formula & space group & theory & result \\
\hline
Ca3MgGa & Cmcm & r2SCAN & minimum Ca–Ga interatomic distance 3.26 Å; minimum Ca–Mg interatomic distance 3.26 Å \\
SrV$_6$O$_{11}$ & P6$_3$/mmc, No. 194 & r2SCAN & minimum V–O interatomic distance 1.83 Å; minimum Sr–O interatomic distance 2.73 Å \\
YbCd(OH)$_2$Cl$_2$ & P3m1, No. 156 & r2SCAN+rVV10 & minimum O–H interatomic distance 0.97 Å; minimum Cd–O interatomic distance 2.29 Å; minimum Yb–O interatomic distance 2.29 Å; minimum H–Cl interatomic distance 2.56 Å \\
Ni4RhPt7 & P-1 & r2SCAN & minimum Ni–Pt interatomic distance 2.58 Å; minimum Rh–Pt interatomic distance 2.69 Å \\
BaPd$_4$Ga$_4$ & I4/m, No. 87 & r2SCAN & minimum Pd–Ga interatomic distance 2.45 Å; minimum Ba–Ga interatomic distance 3.55 Å \\
Hf$_4$NiAuP$_2$ & Pm, No. 6 & r2SCAN & minimum Ni–P interatomic distance 2.30 Å; minimum Au–P interatomic distance 2.55 Å; minimum Hf–P interatomic distance 2.58 Å; minimum Hf–Ni interatomic distance 2.65 Å \\
BiCoRuO$_6$ & P312, No. 149 & r2SCAN+U & minimum Co–O interatomic distance 1.89 Å; minimum Ru–O interatomic distance 1.92 Å; minimum Bi–O interatomic distance 2.29 Å \\
VMnGa$_2$ & P4/mmm, No. 123 & r2SCAN & Ga–Ga nearest-neighbor distance 2.68 Å; Mn–Mn nearest-neighbor distance 2.68 Å; V–V nearest-neighbor distance 2.68 Å \\
Zr$_4$NiCu & P4/mcc, No. 124 & r2SCAN & Cu–Cu nearest-neighbor distance 2.59 Å; Ni–Ni nearest-neighbor distance 2.59 Å; minimum Zr–Ni interatomic distance 2.75 Å \\
C$_9$H$_8$Br$_2$O$_3$ & P2$_1$, No. 4 & r2SCAN+rVV10 & minimum H–O interatomic distance 0.97 Å; minimum C–H interatomic distance 1.08 Å; minimum C–O interatomic distance 1.22 Å; C–C nearest-neighbor distance 1.33 Å; minimum C–Br interatomic distance 1.87 Å \\
La$_8$Ge$_3$PTe$_4$ & R$\bar{3}$m, No. 166 & r2SCAN+rVV10 & minimum La–P interatomic distance 3.05 Å; minimum La–Ge interatomic distance 3.06 Å; minimum La–Te interatomic distance 3.29 Å \\
SrCaZn2F8 & I-4 & r2SCAN & minimum Zn–F interatomic distance 1.92 Å; minimum Ca–F interatomic distance 2.35 Å; minimum Sr–F interatomic distance 2.45 Å \\
Ba$_2$MgZn$_3$Ga$_4$ & P$\bar{4}$m2, No. 115 & r2SCAN & minimum Zn–Ga interatomic distance 2.65 Å; minimum Mg–Ga interatomic distance 2.73 Å; minimum Ba–Zn interatomic distance 3.46 Å \\
Mg$_2$IrAl$_3$ & R$\bar{3}$m, No. 166 & r2SCAN & minimum Ir–Al interatomic distance 2.57 Å; minimum Mg–Al interatomic distance 2.97 Å \\
Ba$_4$Y$_2$Cu$_5$PdO$_{14}$ & Pmmm, No. 47 & r2SCAN & minimum Cu–O interatomic distance 1.85 Å; minimum Pd–O interatomic distance 1.94 Å; minimum Y–O interatomic distance 2.38 Å; minimum Ba–O interatomic distance 2.73 Å \\
AgCu$_2$TiS$_4$ & I$\bar{4}$2m, No. 121 & r2SCAN & minimum Ti–S interatomic distance 2.28 Å; minimum Cu–S interatomic distance 2.29 Å; minimum Ag–S interatomic distance 2.51 Å \\
Tl$_2$ThTeO$_6$ & Fm$\bar{3}$m, No. 225 & r2SCAN & minimum Te–O interatomic distance 1.94 Å; minimum Th–O interatomic distance 2.31 Å; minimum Tl–O interatomic distance 3.01 Å \\
TlCoSbF₆ & P3 & r2SCAN+U & minimum Co–F interatomic distance 1.99 Å; minimum Sb–F interatomic distance 2.05 Å; minimum Tl–F interatomic distance 2.65 Å \\
Rb$_2$KAmCl$_6$ & R$\bar{3}$m, No. 166 & r2SCAN+rVV10 & minimum Am–Cl interatomic distance 2.69 Å; minimum K–Cl interatomic distance 3.00 Å; minimum Rb–Cl interatomic distance 3.37 Å \\
CaLaNi$_8$B$_2$ & P6/mmm, No. 191 & r2SCAN & minimum Ni–B interatomic distance 2.01 Å; Ni–Ni nearest-neighbor distance 2.50 Å; minimum Ca–Ni interatomic distance 2.87 Å; minimum La–Ni interatomic distance 2.90 Å \\
RbAgZrSe$_2$S & P2$_1$/m, No. 11 & r2SCAN+rVV10 & minimum Ag–Se interatomic distance 2.59 Å; minimum Zr–S interatomic distance 2.61 Å; minimum Zr–Se interatomic distance 2.66 Å; minimum Rb–S interatomic distance 3.32 Å \\
Rb3Ce3ZrS8 & R-3m & r2SCAN+rVV10 & minimum Zr–S interatomic distance 2.61 Å; minimum Ce–S interatomic distance 2.83 Å; minimum Rb–S interatomic distance 3.32 Å \\
Y3Ru4Ga4 & Immm & r2SCAN & minimum Ru–Ga interatomic distance 2.46 Å; minimum Y–Ga interatomic distance 3.03 Å; minimum Y–Ru interatomic distance 3.09 Å \\
ordered Hf$_{0.5}$Ti$_{0.5}$As & P6$_3$mc, No. 186 & r2SCAN & minimum Ti–As interatomic distance 2.54 Å; minimum Hf–As interatomic distance 2.65 Å \\